{"formula": "V2ZnO", "sg": "Cmcm", "case": "cell parameters taken from Ti2ZnO", "xc": "PBEsol+DMFT", "electronic heat capacity coefficient γ [mJ/(mol K²)]": 9.732}
{"formula": "Sc3NiZn2", "sg": "Cmmm", "xc": "PBEsol+DMFT", "electronic heat capacity coefficient γ [mJ/(mol K²)]": 10.668}
{"formula": "CaF2-type NiSi2", "case": "(111) biaxial strain, ε = +3.6%", "xc": "PBEsol+DMFT", "electronic heat capacity coefficient γ [mJ/(mol K²)]": 2.385}
{"formula": "Co5AlCu", "sg": "I4mm", "xc": "PBEsol+DMFT", "electronic heat capacity coefficient γ [mJ/(mol K²)]": 73.29}
{"formula": "V3Cr3Sb2", "sg": "R32", "case": "at 10 GPa", "xc": "PBEsol+DMFT", "electronic heat capacity coefficient γ [mJ/(mol K²)]": 20.040}
{"formula": "Ca2Co3Au", "sg": "R-3m", "case": "+2% equibiaxial strain in (10-10), other strain components zero", "xc": "PBEsol+DMFT", "electronic heat capacity coefficient γ [mJ/(mol K²)]": 181.86}
{"formula": "Mn2W", "sg": "I4/mmm", "xc": "PBEsol+DMFT", "electronic heat capacity coefficient γ [mJ/(mol K²)]": 91.17}
{"formula": "MnP-type MoAs", "sg": "Pnma", "case": "+6.75% shear strain between [001] and [010]", "xc": "PBEsol+DMFT", "electronic heat capacity coefficient γ [mJ/(mol K²)]": 3.248}
{"formula": "Co2AlSn", "sg": "P4/mmm", "case": "P4/mmm ordering, 33% unlike pairs", "xc": "PBEsol+DMFT", "electronic heat capacity coefficient γ [mJ/(mol K²)]": 24.008}
{"formula": "TiCoGa2", "sg": "Cmcm", "xc": "PBEsol+DMFT", "electronic heat capacity coefficient γ [mJ/(mol K²)]": 5.908}
{"formula": "V4N3", "sg": "I4/mmm", "xc": "PBEsol+DMFT", "electronic heat capacity coefficient γ [mJ/(mol K²)]": 16.968}
{"formula": "Pt3Ni2Al(010)", "sg": "Cmmm", "case": "5.8-Å-thick slab", "xc": "PBEsol+DMFT", "electronic heat capacity coefficient γ [mJ/(mol K²)]": 55.812}
{"formula": "YTiIr2Al", "sg": "I-4m2", "xc": "PBEsol+DMFT", "electronic heat capacity coefficient γ [mJ/(mol K²)]": 9.170}
{"formula": "MoPt2Au2", "sg": "P-3m1", "xc": "PBEsol+DMFT", "electronic heat capacity coefficient γ [mJ/(mol K²)]": 11.605}
{"formula": "MoO2", "sg": "Pbcn", "xc": "PBEsol+DMFT", "electronic heat capacity coefficient γ [mJ/(mol K²)]": 3.957}
{"formula": "VRu", "sg": "P4/nmm", "xc": "PBEsol+DMFT", "electronic heat capacity coefficient γ [mJ/(mol K²)]": 5.094}
{"formula": "Hf2FeCu(110)", "sg": "Fm-3m", "case": "6.7-Å-thick slab", "xc": "PBEsol+DMFT", "electronic heat capacity coefficient γ [mJ/(mol K²)]": 8.424}
{"formula": "ScTi2PtN", "sg": "I4/mcm", "xc": "PBEsol+DMFT", "electronic heat capacity coefficient γ [mJ/(mol K²)]": 5.185}
{"formula": "V5FeRu2", "sg": "Cmmm", "xc": "PBEsol+DMFT", "electronic heat capacity coefficient γ [mJ/(mol K²)]": 21.488}
{"formula": "PdNiIn3", "sg": "P3m1", "xc": "PBEsol+DMFT", "electronic heat capacity coefficient γ [mJ/(mol K²)]": 4.105}
{"formula": "Ti2NbSb", "sg": "P4/mmm", "xc": "PBEsol+DMFT", "electronic heat capacity coefficient γ [mJ/(mol K²)]": 7.828}
{"formula": "CuVO3", "sg": "Im-3", "case": "(001) biaxial strain, ε = -3%", "xc": "PBEsol+DMFT", "electronic heat capacity coefficient γ [mJ/(mol K²)]": 23.025}
{"formula": "L12 TiAl3", "case": "(001) biaxial strain, ε = -0.5%", "xc": "PBEsol+DMFT", "electronic heat capacity coefficient γ [mJ/(mol K²)]": 5.812}
{"formula": "HfTiIn", "sg": "P4/nmm", "case": "on the lattice of HfZrIn", "xc": "PBEsol+DMFT", "electronic heat capacity coefficient γ [mJ/(mol K²)]": 8.487}
{"formula": "LaFeCN", "sg": "P4/nmm", "xc": "PBEsol+DMFT", "electronic heat capacity coefficient γ [mJ/(mol K²)]": 4.680}
{"formula": "YNi2SiP", "sg": "I4mm", "xc": "PBEsol+DMFT", "electronic heat capacity coefficient γ [mJ/(mol K²)]": 5.345}
{"formula": "VWB4", "sg": "Pmmm", "case": "1 + 1 superlattice", "xc": "PBEsol+DMFT", "electronic heat capacity coefficient γ [mJ/(mol K²)]": 7.674}
{"formula": "Sc3CoCu2", "sg": "P4/mmm", "case": "cell parameters taken from Sc3CoAu2", "xc": "PBEsol+DMFT", "electronic heat capacity coefficient γ [mJ/(mol K²)]": 17.022}
{"formula": "delta-Al3Ni2", "sg": "P-3m1", "case": "+1.5% shear strain between [1-100] and [0001]", "xc": "PBEsol+DMFT", "electronic heat capacity coefficient γ [mJ/(mol K²)]": 3.365}
{"formula": "VW", "sg": "P4/nmm", "xc": "PBEsol+DMFT", "electronic heat capacity coefficient γ [mJ/(mol K²)]": 4.788}
{"formula": "Co3Ni4Pt", "sg": "P2/m", "xc": "PBEsol+DMFT", "electronic heat capacity coefficient γ [mJ/(mol K²)]": 160.56}
{"formula": "HfPtNi2", "sg": "P4/mmm", "xc": "PBEsol+DMFT", "electronic heat capacity coefficient γ [mJ/(mol K²)]": 3.632}